Simulation summary

## Ru4CuGa5 (P4/mmm)
r2SCAN+SOC results
cell volume V (10 atoms): 134.3 Å³

## CeThON2 (#156)
r2SCAN results
unit-cell volume: 77.20 Å³
number of atoms in the cell: 5

## Mg4Co2GeO8 (#139)
r2SCAN+U results
unit-cell volume (Z = 2): 300.0 Å³

## Y2Mo2C3 (#12)
BEEF-vdW results
unit cell volume (14 atoms): 208.2 Å³
volume per atom: 14.87 Å³

## TaMnPt2 (#69)
HSE06 results
cell volume V: 247.7 Å³
number of atoms in the cell: 16
volume per atom: 15.48 Å³

## MgNbFe4 (F-43m)
r2SCAN results
volume of the unit cell (Z = 4): 323.3 Å³

## LuGe2NbO8 (#82)
CAM-B3LYP results
unit-cell volume: 249.9 Å³
number of atoms in the cell: 24

## Fe3GaB (#166)
r2SCAN results
unit cell volume (hexagonal axes, Z = 3): 178.7 Å³

## zinc-blende BP (F-43m)
AM05 results
volume of the unit cell (8 atoms): 93.81 Å³

## Mg2Hg2Te3I2 (#115)
r2SCAN+rVV10 results
unit-cell volume: 655.4 Å³
number of atoms in the cell: 18
volume per atom: 36.41 Å³

## rhombohedral NdOF
CHGNet 0.3.0+D3(BJ) (machine-learned potential) results
cell volume V (hexagonal axes, 18 atoms): 268.8 Å³

## ScZr2ReCu2 (#164)
r2SCAN results
unit cell volume (6 atoms): 104.5 Å³

## Ge4Sn3C (Pm)
LDA results
unit cell volume (Z = 1): 186.9 Å³

## C16H12O2 (#14)
rVV10 results
unit cell volume (Z = 4): 1146 Å³

## HfVO4 (#14)
PBEsol results
conventional cell volume: 132.2 Å³
number of formula units Z: 2
volume per atom: 11.02 Å³

## Si2GeSn (#25)
GFN1-xTB (tight binding) results
cell volume: 98.65 Å³
number of formula units Z: 1